Formula, Space group, Functional, Remark, Result
NiCuAl2, P-3m1, r2SCAN, -, total spin moment per formula unit 0.00 μB
orthorhombic VOBr2, "Ama2, orthorhombic", r²SCAN+U, the magnetic order is undecided, magnetic moment 1.0 μB/formula unit
hexagonal Zr2PN, "P63/mmc, hexagonal", r2SCAN, -, net magnetic moment 0.00 μB/formula unit
hexagonal Pd2Ge, -, revPBE, -, net moment 0.00 μB/formula unit
Hf6C, P-31m, PBEsol, -, total spin moment per formula unit 0.00 μB
Mn3Mg3Se2Te4, Cm, r2SCAN, another spin order may be lower, total moment μ_tot 15.0 μB per formula unit
NaCrTe2, P-3m1, r2SCAN, -, total moment μ_tot 0.00 μB per formula unit
orthorhombic MoPd2, "Immm, orthorhombic", r2SCAN, -, magnetic moment per formula unit 0.00 μB
Ti4PTe5, C2/m, r2SCAN, -, total spin moment per formula unit 0.00 μB
monoclinic Ag3InO6, "C2/m, monoclinic", r2SCAN, -, total magnetic moment 0.00 μB/formula unit
rhombohedral Bi8S3, "R-3m, rhombohedral", r²SCAN+rVV10, -, net moment per formula unit 0.00 μB
orthorhombic Ca15Eu(O2)16, "Amm2, orthorhombic", r2SCAN, the magnetic order is undecided, total magnetic moment 7.00 μB/formula unit